Simulation summary

orthorhombic yttrium tungstate by r2SCAN → computed EP at the smallest direct gap 0.16 eV
Ti3P (Pnma), (122) surface by PBEsol → work function φ 3.8 eV
Cs4KLiFe2F12 (No. 166) by r2SCAN+U → average QTAIM atomic volume of Cs 34.3 Å3, average QTAIM atomic volume of K 17.8 Å3, average QTAIM atomic volume of Li 2.9 Å3, average QTAIM atomic volume of Fe 7.2 Å3, average QTAIM atomic volume of F 15.5 Å3
Fddd TiGe2(010) on P-6m2 MoP(0001) by r2SCAN+rVV10 → ideal work of separation (W_sep) 3.95 J m-2, shortest interatomic distance across the interface 2.46 angstrom, work function difference (TiGe2 minus MoP) 0.41 eV